{"compound": "Eu3Ni4In4", "space_group": "I-43m", "method": "GGA-PBEsol", "remark": "another spin order may be lower", "magnetic moment [μB/formula unit]": 20.89}
{"compound": "MnPt", "space_group": "Pmma", "method": "AM05", "magnetic moment [μB/formula unit]": 0.00}
{"compound": "MgCdTe2", "space_group": "I-42d", "method": "r²SCAN+rVV10", "magnetic moment [μB/formula unit]": 0.00}
{"compound": "Fe4PtCo3", "space_group": "C2/m", "method": "r²SCAN", "remark": "another spin order may be lower", "magnetic moment [μB/formula unit]": 16.74}
{"compound": "GdFePO", "space_group": "P4/nmm", "method": "r²SCAN", "magnetic moment [μB/formula unit]": 0.00}
{"compound": "tetragonal PbVO3", "method": "r²SCAN+U", "magnetic moment [μB/formula unit]": 0.00}
{"compound": "Be2Si8C9", "space_group": "P-4m2", "method": "r²SCAN", "magnetic moment [μB/formula unit]": 0.00}
{"compound": "LiBePO4", "space_group": "I212121", "method": "r²SCAN", "magnetic moment [μB/formula unit]": 0.00}